Simulation summary

triclinic AgP15 [#2] (at T = 300 K) was studied in r²SCAN+rVV10, where its force from third-order IFCs as % of that from second-order IFCs at classical thermal displacements equals 15, its percentage contribution of four-phonon processes to the scattering of heat-carrying phonons equals 8 and its percentage contribution of tunneling to thermal conductivity equals 7.
the Ir(001)–LaScO3(001) interface was studied in r²SCAN+rVV10, where its equilibrium interface separation deq equals 1.99 Å.